[r2SCAN+U] NdCuO3 (Pnma) (remark: 4f moments left out): total magnetic moment = 0.00 μB/formula unit